rhombohedral Sr3ScIrO6 in R-3c (at T = 300 K) was studied in r2SCAN, where its lattice thermal conductivity (a) equals 4.9 W/(m K), its lattice thermal conductivity (b) equals 4.9 W/(m K) and its lattice thermal conductivity (c) equals 9.0 W/(m K).

orthorhombic CrBON in Pmc21 (at T = 300 K) was studied in r2SCAN, where its lattice thermal conductivity equals 24 W/(m K), its isotopically pure lattice thermal conductivity equals 25 W/(m K), its lattice thermal conductivity in 100 nm grains equals 18 W/(m K), its lattice thermal diffusivity equals 8.3 mm²/s, its isochoric heat capacity equals 2.95 MJ/(m³ K) and its heat capacity weighted anharmonic linewidth percent of frequency equals 1.4.

orthorhombic Ga5As3Se3 in Pmm2 (at T = 600 K) was studied in r²SCAN+rVV10, where its lattice thermal conductivity equals 4.4 W/(m K), its isotopically pure lattice thermal conductivity equals 4.5 W/(m K), its lattice thermal conductivity in 100 nm grains equals 3.0 W/(m K), its lattice thermal diffusivity equals 2.6 mm²/s, its isochoric heat capacity equals 1.72 MJ/(m³ K) and its heat capacity weighted anharmonic linewidth percent of frequency equals 1.8.

Within r2SCAN, monoclinic Ba2TaN3 in C2/c (at T = 600 K) is found to have a lattice thermal conductivity of 1.1 W/(m K), an isotopically pure lattice thermal conductivity of 1.1 W/(m K), a lattice thermal conductivity in 100 nm grains of 1.0 W/(m K), a lattice thermal diffusivity of 0.58 mm²/s, an isochoric heat capacity of 1.93 MJ/(m³ K) and a heat capacity weighted anharmonic linewidth percent of frequency of 6.1.